Calculated properties

1. AlCu5NiRu in Pmm2, No. 25: PBEsol cell volume V 94.58 Å³, number of formula units Z 1
2. AlCdSbSe in R3m, No. 160: HSE06 cell volume V (hexagonal axes, Z = 3) 348.4 Å³
3. ordered In0.5Ga0.5Te in I222, No. 23: r2SCAN cell volume 496.0 Å³, number of atoms in the cell 16, volume per atom 31.00 Å³
4. ZnZr2N in Cmcm, No. 63: PBEsol unit cell volume (Z = 4) 243.4 Å³
5. Nb2TaTi in Fm-3m, No. 225: r²SCAN+SOC volume of the conventional unit cell 284.0 Å³, number of formula units Z 4, volume per atom 17.75 Å³
6. VDyO3 in Pnma, No. 62: r²SCAN+U conventional cell volume (20 atoms) 223.4 Å³, volume per atom 11.17 Å³
7. hcp Al in P63/mmc: MEAM (force field) volume of the unit cell (2 atoms) 33.32 Å³, volume per atom 16.66 Å³
8. thortveitite-type lutetium pyrosilicate: SevenNet-0 (machine-learned potential) unit cell volume 279.7 Å³, number of formula units Z 2